{"compound": "ScRhNi₂", "space_group": "P4/mmm", "method": "GAM", "volume of the conventional unit cell (Z = 1) [Å³]": 56.13}
{"compound": "Ag₂CuBr₃", "space_group": "P3̄m1", "method": "DFT (PBEsol)", "volume of the conventional unit cell (Z = 1) [Å³]": 128.1}
{"compound": "Pb2HfTaO6", "space_group": "Fm-3m", "method": "DFT (PBEsol)", "volume of the conventional unit cell [Å³]": 542.2, "number of formula units Z": 4, "volume per atom [Å³]": 13.56}
{"compound": "K2SbF5", "space_group": "Cmcm", "method": "r2SCAN meta-GGA", "volume of the conventional unit cell [Å³]": 541.1, "number of atoms in the cell": 32}
{"compound": "PbZnTe2", "space_group": "R-3m", "method": "PET-OMat-S (machine-learned potential)", "volume of the conventional unit cell (hexagonal axes, Z = 3) [Å³]": 351.9, "volume per atom [Å³]": 29.32}
{"compound": "Y3VO6", "space_group": "Cmc21", "method": "r2SCAN meta-GGA", "volume of the conventional unit cell (Z = 4) [Å³]": 535.2}
{"compound": "Li₂Mg₃Al₂Te₂Se₅", "space_group": "P3̄m1", "method": "r²SCAN+rVV10", "volume of the conventional unit cell [Å³]": 331.5, "number of formula units Z": 1}
{"compound": "TaMo3", "space_group": "Cmcm", "method": "EAM (force field)", "volume of the conventional unit cell [Å³]": 257.9, "number of atoms in the cell": 16}
{"compound": "UPCl₁₀", "space_group": "P1̄", "method": "r²SCAN+rVV10", "volume of the conventional unit cell (24 atoms) [Å³]": 661.9, "volume per atom [Å³]": 27.58}
{"compound": "TaGeSi", "space_group": "C2", "method": "PET-OMat-S (machine-learned potential)", "volume of the conventional unit cell [Å³]": 280.3, "number of formula units Z": 6}
{"compound": "TiCoAs", "space_group": "Pnma", "method": "SevenNet-l3i5 (machine-learned potential)", "volume of the conventional unit cell (Z = 4) [Å³]": 163.9}
{"compound": "Sb2SSeTe", "space_group": "R3m", "method": "PET-MAD-S 1.6+D3(BJ) (machine-learned potential)", "volume of the conventional unit cell (hexagonal axes) [Å³]": 417.0, "number of formula units Z": 3}
{"compound": "Fe₇Co", "space_group": "Im3̄m", "method": "MACE-MPA-0 (machine-learned potential)", "volume of the conventional unit cell [Å³]": 189.2, "number of atoms in the cell": 16}
{"compound": "Li4Hg29Mn2Se32", "space_group": "Cm", "method": "r²SCAN+rVV10", "volume of the conventional unit cell [Å³]": 3706, "number of formula units Z": 2}
{"compound": "Pt₂Ge", "space_group": "Pnma", "method": "PET-OMat-S (machine-learned potential)", "volume of the conventional unit cell (12 atoms) [Å³]": 192.2, "volume per atom [Å³]": 16.02}
{"compound": "Zn₄SeTe₃", "space_group": "P4̄m2", "method": "DFT (PBEsol)", "volume of the conventional unit cell (8 atoms) [Å³]": 212.0, "volume per atom [Å³]": 26.50}
{"compound": "NbTi₃Si₂Ge₂", "space_group": "Pmm2", "method": "DFT (PBEsol)", "volume of the conventional unit cell [Å³]": 123.2, "number of atoms in the cell": 8}
{"compound": "Cu2S", "space_group": "P43212", "method": "r²SCAN+rVV10", "volume of the conventional unit cell [Å³]": 172.2, "number of formula units Z": 4, "volume per atom [Å³]": 14.35}
{"compound": "La₃LuNi₄Sn₂", "space_group": "Amm2", "method": "PET-OMat-S (machine-learned potential)", "volume of the conventional unit cell (Z = 2) [Å³]": 432.2}
{"compound": "Ti₇Mo(CO₃)₁₆", "space_group": "P1̄", "method": "r2SCAN meta-GGA", "volume of the conventional unit cell [Å³]": 835.9, "number of atoms in the cell": 72}
{"compound": "GaInPSb", "space_group": "R3m", "method": "revPBE+D3", "volume of the conventional unit cell (hexagonal axes, 12 atoms) [Å³]": 329.7}
{"compound": "Sr₄BrCl₇", "space_group": "P4̄3m", "method": "DFT (PBEsol)", "volume of the conventional unit cell [Å³]": 337.1, "number of formula units Z": 1}
{"compound": "NiPtAl₄", "space_group": "P4/mmm", "method": "r2SCAN meta-GGA", "volume of the conventional unit cell [Å³]": 96.31, "number of formula units Z": 1}
{"compound": "Hf₃Sn", "space_group": "Pm3̄m", "method": "HSE06 hybrid DFT", "volume of the conventional unit cell [Å³]": 87.04, "number of formula units Z": 1}
{"compound": "Ge₃TeSSe₄", "space_group": "P3m1", "method": "rev-vdW-DF2", "volume of the conventional unit cell [Å³]": 207.7, "number of formula units Z": 1}
{"compound": "Pt₂NiAl₃", "space_group": "P4̄m2", "method": "WC", "volume of the conventional unit cell (6 atoms) [Å³]": 99.79}
{"compound": "hexagonal InGaO₃", "method": "optPBE-vdW", "volume of the conventional unit cell [Å³]": 120.6, "number of formula units Z": 2, "volume per atom [Å³]": 12.06}
{"compound": "SrCa2Zn", "space_group": "P4/mmm", "method": "OFR2", "volume of the conventional unit cell [Å³]": 138.9, "number of atoms in the cell": 4, "volume per atom [Å³]": 34.73}
{"compound": "SrRuIrO₆", "space_group": "P312", "method": "optB88-vdW", "volume of the conventional unit cell (9 atoms) [Å³]": 125.2}
{"compound": "MgMn2Zn4O7", "space_group": "R3m", "method": "MACE-MPA-0 (machine-learned potential)", "remark": "not the ground state", "volume of the conventional unit cell (hexagonal axes, 42 atoms) [Å³]": 540.3, "volume per atom [Å³]": 12.87}
{"compound": "Ga₅PAs₂Sb₂", "space_group": "Imm2", "method": "r²SCANh", "volume of the conventional unit cell [Å³]": 486.3, "number of formula units Z": 2}
{"compound": "Cd₅OS₄", "space_group": "I4̄m2", "method": "HSE06 hybrid DFT", "volume of the conventional unit cell [Å³]": 465.2, "number of formula units Z": 2, "volume per atom [Å³]": 23.26}